When Cs2CaMnF6 [P4/mmm] is calculated with r2SCAN+U, the calculated smallest direct gap is 5.23 eV.